First-principles data

When orthorhombic In2Ga2N3As (Pmm2) is calculated with HSE03, the cell volume V is 127.0 Å³ and the number of formula units Z is 1.

When rhombohedral CsLaS2 (R-3m) is calculated with DFT (LDA), the unit cell volume (hexagonal axes, 12 atoms) is 365.8 Å³.

When trigonal Pb2Mg2SSe3 (P3m1) is calculated with DFT-HSE06, the unit cell volume is 248.1 Å³, the number of formula units Z is 1 and the volume per atom is 31.01 Å³.

We ran PET-MAD-S 1.6 (machine-learned potential) on monoclinic La8Cu2Ag (C2/m) and found that its cell volume is 656.2 Å³ and its number of atoms in the cell is 22.

When Au2O(SeO3)2 (Pba2) is calculated with DFT-r2SCAN, the unit cell volume is 319.9 Å³ and the number of formula units Z is 2.

When orthorhombic ordered Cd0.25Zn0.75Te0.5Se0.5 (Pmm2) is calculated with DFT (LDA), the volume of the unit cell (8 atoms) is 205.3 Å³.

We ran DFT-r2SCAN on trigonal TiFeAs2 (P-3m1) and found that its unit cell volume is 66.36 Å³ and its number of formula units Z is 1.

We ran DFT-r2SCAN on tetragonal K4LiSn2N3 (P41212) and found that its volume of the unit cell (80 atoms) is 2346 Å³ and its volume per atom is 29.33 Å³.

When orthorhombic K2PO3F (Pnma) is calculated with DFT-r2SCAN, the unit cell volume is 450.4 Å³ and the number of formula units Z is 4.

We ran DFT-r2SCAN on tetragonal NaCuAs (P4/nmm) and found that its cell volume (6 atoms) is 110.6 Å³ and its volume per atom is 18.43 Å³.

We ran SevenNet-l3i5 (machine-learned potential) on rhombohedral AuAgO2 (R-3m) and found that its volume of the conventional unit cell (hexagonal axes) is 186.5 Å³ and its number of atoms in the cell is 12.

When trigonal B3As2N (P3m1) is calculated with DFT (LDA), the cell volume V is 65.99 Å³ and the number of formula units Z is 1.